wurtzite gallium mononitride in P6_3mc, #186, Mg-F pair (Mg_Ga–F_i)
functional: HSE
remark: Mg_Ga–F_i can rearrange into a lower defect; F_i can rearrange into a lower defect
association energy (Mg_Ga^{-1} + F_i^{+1} -> (Mg_Ga–F_i)^{0}, energy released on pairing): 1.23 eV
association energy (Mg_Ga^{-1} + F_i^{0} -> (Mg_Ga–F_i)^{-1}, energy released on pairing): 0.74 eV
association energy (Mg_Ga^{-1} + F_i^{-1} -> (Mg_Ga–F_i)^{-2}, energy released on pairing): 0.03 eV

bixbyite diindium trioxide, Ga-vacancy pair (GaIn–VIn)
functional: HSE
remark: Ga_In–v_In(+2) can rearrange into a lower defect; the host may rearrange around Ga_In–v_In(+2); v_In(+2) can rearrange into a lower defect; the host may rearrange around v_In(+2)
association energy (Ga_In^{0} + Va_In^{+2} -> (Ga_In–Va_In)^{+2}, energy released on pairing): 0.41 eV

HfO2 in Pca21, F on O's site next to a vacancy of Hf
functional: PBE0
remark: F_O–v_Hf(-5) may not be converged; F_O–v_Hf can rearrange into a lower defect; v_Hf(-4) may not be converged; v_Hf can rearrange into a lower defect
association energy (F_O^{-1} + Va_Hf^{-4} -> (F_O–Va_Hf)^{-5}, energy released on pairing): 0.63 eV

cuprite (red copper oxide), copper–oxygen divacancy (VCu–VO)
functional: HSE
remark: the host may rearrange around v_Cu(0)
association energy (p-type limit, EF = Ev, energy released on pairing): -0.08 eV
association energy (neutral defects, energy released on pairing): -0.08 eV

MgO in Fm-3m, B on Mg's site next to B on Mg's site
functional: HSE
association energy (p-type limit, EF = Ev, energy released on pairing): 0.73 eV
association energy (EF = Ev + Eg/2, energy released on pairing): 0.73 eV
association energy (neutral defects, energy released on pairing): 4.67 eV

alpha-quartz silicon(IV) oxide in P3_221, #154, S-vacancy pair (SO–VSi)
functional: r²SCAN
remark: S_O(+2) may not be converged; the host may rearrange around S_O(+2)
association energy (S_O^{+2} + Va_Si^{0} -> (S_O–Va_Si)^{+2}, energy released on pairing): 12.79 eV

wurtzite zinc monoxide, Cu-F pair (CuZn–FO)
functional: HSE
association energy (p-type limit, EF = Ev, energy released on pairing): 0.14 eV
association energy (EF = Ev + Eg/2, energy released on pairing): 0.34 eV
association energy (n-type limit, EF = Ec, energy released on pairing): 0.76 eV
association energy (neutral defects, energy released on pairing): 0.76 eV

zinc-blende SiGe in F-43m, Sn on Ge's site next to interstitial H, an ordered alloy
functional: HSE
remark: Sn_Ge(0) can rearrange into a lower defect
association energy (EF = Ev + Eg/2, energy released on pairing): 0.10 eV
association energy (n-type limit, EF = Ec, energy released on pairing): 0.10 eV
association energy (neutral defects, energy released on pairing): 0.29 eV